First-principles data

We ran MACE-MPA-0 (machine-learned potential) on Ag2CdSnSSe3 in Amm2 and found that its unit cell volume (32 atoms) is 902.5 Å³.
When In2Ga2SeTe3 in Fmm2 is calculated with PET-OMAD-S (machine-learned potential), the conventional cell volume is 883.0 Å³ and the number of atoms in the cell is 32.
When hexagonal La2O3 is calculated with PET-OMAD-S (machine-learned potential) (remark: doubtful: it relaxed to a cell whose proportions differ from the given one's by over 8%), the volume of the conventional unit cell (Z = 1) is 79.18 Å³.
When Sc2InAlN4 in P2/m is calculated with PET-OMAD-S (machine-learned potential), the cell volume is 86.74 Å³, the number of atoms in the cell is 8 and the volume per atom is 10.84 Å³.
When KTaN2 in I-42d is calculated with PET-MAD-S 1.6 (machine-learned potential), the conventional cell volume is 295.6 Å³ and the number of formula units Z is 4.
We ran LDA on B5N3Sb2 in Imm2 and found that its unit cell volume is 208.1 Å³, its number of formula units Z is 2 and its volume per atom is 10.41 Å³.
When Sr2Ca2SiGe in Pmn21 is calculated with GGA-PBEsol, the unit cell volume is 354.9 Å³ and the number of formula units Z is 2.
We ran revPBE on hexagonal Ni2In and found that its unit-cell volume is 88.56 Å³ and its number of atoms in the cell is 6.
We ran GGA-PBEsol on KNO3 in Pmmn and found that its unit cell volume is 137.3 Å³, its number of formula units Z is 2 and its volume per atom is 13.73 Å³.
When SnGe2Si5 in R3m is calculated with SevenNet-l3i5 (machine-learned potential), the unit cell volume (hexagonal axes) is 549.3 Å³, the number of atoms in the cell is 24 and the volume per atom is 22.89 Å³.
When PtAg in P4/mmm is calculated with GGA-PBEsol, the conventional cell volume (Z = 3) is 94.30 Å³.
We ran PET-OMat-S (machine-learned potential) on CsRb3K2Tl2Te4 in Pm and found that its unit cell volume is 586.6 Å³ and its number of formula units Z is 1.
When Mg4BC in P3m1 is calculated with r²SCAN, the unit cell volume is 88.24 Å³ and the number of atoms in the cell is 6.
We ran GGA-PBEsol on Ba3ScTi2O9 in P-3m1 and found that its unit-cell volume is 196.4 Å³, its number of atoms in the cell is 15 and its volume per atom is 13.09 Å³.
We ran OFR2 on YZr2Au3 in P4/mmm and found that its unit cell volume is 122.8 Å³ and its number of atoms in the cell is 6.
When AgNbO3 in R3c is calculated with HSE, the cell volume V (hexagonal axes) is 368.7 Å³ and the number of atoms in the cell is 30.
We ran r²SCAN+rVV10 on Sr2PbSe3 in P4/mmm and found that its cell volume V is 719.0 Å³, its number of atoms in the cell is 24 and its volume per atom is 29.96 Å³.
We ran r²SCAN+SOC on SrLa in P-3m1 and found that its unit-cell volume is 184.3 Å³, its number of atoms in the cell is 4 and its volume per atom is 46.07 Å³.
We ran revTPSS on Ti2Pt2SnSi in R3m and found that its volume of the unit cell (hexagonal axes) is 325.2 Å³, its number of formula units Z is 3 and its volume per atom is 18.07 Å³.
When ZrTe2S in P21/m is calculated with rVV10, the conventional cell volume (8 atoms) is 214.0 Å³ and the volume per atom is 26.75 Å³.
When CsSn7Se14 in P-3 is calculated with r²SCAN+rVV10, the unit-cell volume (22 atoms) is 791.3 Å³.
We ran GGA-PBEsol on IrRu3 in Imm2 and found that its conventional cell volume (8 atoms) is 108.0 Å³.
When MgLaAlO4 in I4mm is calculated with MACE-MPA-0 (machine-learned potential), the unit cell volume is 175.8 Å³ and the number of formula units Z is 2.
When EuRh2As2 in I4/mmm is calculated with GGA-PBE, the unit-cell volume (Z = 2) is 191.5 Å³ and the volume per atom is 19.15 Å³.
We ran PET-MAD-S 1.6 (machine-learned potential) on Sc5SiSe4 in I4/m and found that its unit cell volume is 410.5 Å³ and its number of atoms in the cell is 20.
When AgCu2SbS4 in I-42m is calculated with r²SCAN, the unit cell volume is 333.0 Å³ and the number of formula units Z is 2.
We ran r²SCAN+rVV10 on NbOIBrCl in C2 and found that its conventional cell volume is 545.2 Å³ and its number of formula units Z is 4.
We ran r²SCAN on Mg2IrCu3 in P63/mmc and found that its unit cell volume is 173.6 Å³, its number of atoms in the cell is 12 and its volume per atom is 14.47 Å³.
When Hf2CSe in R3m is calculated with MACE-MPA-0 (machine-learned potential), the cell volume V (hexagonal axes, Z = 3) is 191.0 Å³ and the volume per atom is 15.91 Å³.
We ran PET-OMat-S (machine-learned potential) on HfTi2Al2N5 in R-3m and found that its unit cell volume (hexagonal axes, Z = 3) is 289.7 Å³.
When FeCo2 in Cmmm is calculated with PET-OMat-S (machine-learned potential) (remark: not the ground state), the unit cell volume (6 atoms) is 67.16 Å³.
When Sr2RuH6 in Fm-3m is calculated with HSE, the unit cell volume (Z = 4) is 435.8 Å³.